Simulation summary

1. Si2O3H2 (R-3): r²SCAN+D3(BJ) unit cell volume (hexagonal axes, Z = 12) 1004 Å³, volume per atom 11.95 Å³
2. AgF3OTi (Pc): optB86b-vdW cell volume 160.8 Å³, number of atoms in the cell 12, volume per atom 13.40 Å³
3. N4NbO4Ta3 (C2): r2SCAN volume of the unit cell 315.6 Å³, number of atoms in the cell 24
4. N4NbV3 (Pm-3m): PBE volume of the unit cell (Z = 1) 74.74 Å³, volume per atom 9.342 Å³
5. AlLaZn (Imm2): LDA cell volume 259.7 Å³, number of formula units Z 4, volume per atom 21.64 Å³
6. GeSnSTe (P4/mmm): LDA cell volume 100.4 Å³, number of formula units Z 1
7. AsGa3InN3 (Cm): PBEsol unit cell volume (Z = 2) 234.2 Å³, volume per atom 14.64 Å³
8. BaMg(CO3)2 (barium magnesium carbonate) (R-3): r2SCAN volume of the unit cell (hexagonal axes) 365.4 Å³, number of formula units Z 3
9. Bi4S5Se (Pm): r²SCAN+D4 unit cell volume 268.8 Å³, number of atoms in the cell 10, volume per atom 26.88 Å³
10. Cu2LiMg3 (P4/mmm): WC unit cell volume (6 atoms) 99.53 Å³
11. CaPd2P4 (I4/mmm): r2SCAN cell volume (Z = 2) 265.2 Å³
12. BrFOSn2 (Cmme): PBEsol volume of the unit cell 394.6 Å³, number of atoms in the cell 20
13. La4AgAu3 (Pm): PBEsol unit cell volume (8 atoms) 212.9 Å³, volume per atom 26.61 Å³
14. AlCrF6 (Fm-3m): PBEsol unit-cell volume 409.4 Å³, number of atoms in the cell 32, volume per atom 12.79 Å³
15. As4BeMgSn2 (I-42m): PET-OMAD-S (machine-learned potential) unit cell volume (16 atoms) 392.2 Å³
16. NaAuClI (Pmm2): PBE+D3(BJ) unit cell volume 106.2 Å³, number of atoms in the cell 4, volume per atom 26.54 Å³
17. Br8K3MgRb3 (R-3m): r²SCAN+rVV10 unit cell volume (hexagonal axes) 1718 Å³, number of atoms in the cell 45
18. GaPO4 (gallium orthophosphate) (F-43m): PBEsol volume of the unit cell (24 atoms) 451.4 Å³, volume per atom 18.81 Å³
19. theta-dinickel silicide: PBE volume of the conventional unit cell 66.19 Å³, number of atoms in the cell 6
20. AcP2Pd2 (I4/mmm): r2SCAN cell volume V (10 atoms) 186.5 Å³
21. Al6Ir5Rh (P4/mmm): MACE-MPA-0 (machine-learned potential) unit cell volume (Z = 1) 163.3 Å³
22. SrCdO2 (Pnma): r2SCAN volume of the unit cell (Z = 4) 241.8 Å³
23. HgSSeZn (Cm): PBEsol unit cell volume 378.8 Å³, number of atoms in the cell 16
24. MoSTe (P-3m1): r²SCAN+rVV10 cell volume (Z = 2) 131.7 Å³
25. HfP2Sr (R-3m): SevenNet-l3i5 (machine-learned potential) conventional cell volume (hexagonal axes, Z = 3) 275.3 Å³, volume per atom 22.95 Å³
26. CdHg3SeTe3 (Pmm2): RPBE unit cell volume (8 atoms) 298.8 Å³
27. TaMo3S8 (P-6m2): PBE+D3(BJ) cell volume 211.5 Å³, number of atoms in the cell 12
28. half-Heusler LiCdP (F-43m): PET-OMAD-S (machine-learned potential) volume of the conventional unit cell 220.1 Å³, number of formula units Z 4
29. AlInSb2 (Pmn2_1): r²SCAN+D3(BJ)+SOC conventional cell volume (8 atoms) 253.0 Å³
30. NZn2 (Pnnm): LDA unit cell volume 67.89 Å³, number of atoms in the cell 6
31. O3Pb2Rb2 (R-3m): r²SCAN+rVV10 volume of the conventional unit cell (hexagonal axes) 500.0 Å³, number of formula units Z 3
32. CuMgP (P6_3mc): PBEsol unit cell volume (Z = 2) 87.99 Å³